Calculated properties

Compound & Space group & Functional & Result \\
\hline
Ba$_{2}$LaFe$_{3}$O$_{9}$ & P-3m1 & r2SCAN & unit cell volume 181.5 Å³; number of formula units Z 1 \\
Heusler MnPd$_{2}$Sb & - & PET-OMat-S (machine-learned potential) & unit cell volume 270.5 Å³; number of formula units Z 4; volume per atom 16.91 Å³ \\
Sn$_{5}$SiGe$_{6}$ & P31m & GFN1-xTB (tight binding) & unit cell volume 326.1 Å³; number of atoms in the cell 12 \\
Fr$_{4}$CuBr$_{3}$ & Cmmm & HSE06 & unit cell volume 856.5 Å³; number of formula units Z 2 \\
Ti$_{2}$SnN & P6$_{3}$/mmc & PBEsol & unit cell volume (Z = 2) 113.2 Å³; volume per atom 14.14 Å³ \\
Hg$_{6}$S$_{2}$TeSe$_{3}$ & P1 & PET-MAD-S 1.6 (machine-learned potential) & unit cell volume (Z = 1) 352.8 Å³ \\
Pd6Ag3Ge & C2/m & r2SCAN & unit cell volume (20 atoms) 313.0 Å³ \\
Zr$_{6}$NiGa$_{2}$ & P-62m & r2SCAN & unit cell volume (Z = 1) 179.4 Å³; volume per atom 19.93 Å³ \\
Tl$_{3}$La$_{3}$NpS$_{8}$ & R-3m & r2SCAN+rVV10 & unit cell volume (hexagonal axes, Z = 3) 1357 Å³ \\
KBiBeF$_{6}$ & P2$_{1}$/m & r2SCAN & unit cell volume 249.5 Å³; number of formula units Z 2 \\
Hf$_{2}$AuAs$_{4}$ & P-4m2 & PET-MAD-S 1.6 (machine-learned potential) & unit cell volume (7 atoms) 135.7 Å³ \\
Mg$_{4}$ZnS$_{4}$Se & P1 & HSE06 & unit cell volume 227.3 Å³; number of formula units Z 1 \\
Ga2TeSeS & Cc, No. 9 & r2SCAN+rVV10 & unit cell volume 513.4 Å³; number of atoms in the cell 20 \\
PbGe$_{2}$SeTe$_{2}$ & I4/mmm & PBEsol & unit cell volume 320.5 Å³; number of formula units Z 2; volume per atom 26.71 Å³ \\
Mo$_{2}$GaC & R3m & PET-OMat-S (machine-learned potential) & unit cell volume (hexagonal axes) 160.5 Å³; number of atoms in the cell 12 \\
Al5BiAs2Se3 & Pmm2 & PBEsol & unit cell volume (Z = 1) 279.7 Å³ \\
LiAl$_{2}$IO$_{6}$ & R3 & PBEsol & unit cell volume (hexagonal axes) 301.4 Å³; number of atoms in the cell 30 \\
BiPtSe & P2$_{1}$3 & r2SCAN & unit cell volume (12 atoms) 275.2 Å³ \\
Ag2CuPS4 & Aem2 & HSE06 & unit cell volume 649.3 Å³; number of formula units Z 4 \\
AgAuSc2O4 & Pmmn & r2SCAN & unit cell volume 220.6 Å³; number of atoms in the cell 16 \\
Rb2TaNbO6 & Pm & PBEsol & unit cell volume 132.5 Å³; number of atoms in the cell 10 \\
CoZn$_{3}$V$_{8}$O$_{16}$ & P1 & PBE+U & unit cell volume 314.4 Å³; number of atoms in the cell 28; volume per atom 11.23 Å³ \\
Mg$_{3}$Sb$_{2}$P$_{4}$ & P-43m & vdW-DF-cx & unit cell volume 235.3 Å³; number of formula units Z 1; volume per atom 26.15 Å³ \\
Nb$_{3}$GaN & Cmcm & r2SCAN & unit cell volume 290.3 Å³; number of atoms in the cell 20; volume per atom 14.52 Å³ \\